DFT results

r2SCAN+rVV10 run on TaW [Cmmm] finished: r2SCAN+rVV10 work of adhesion to MgO(001) = 1.76 J/m², ratio of work of adhesion to work of cohesion for the interface with MgO(001) (DFT, r2SCAN+rVV10) = 0.23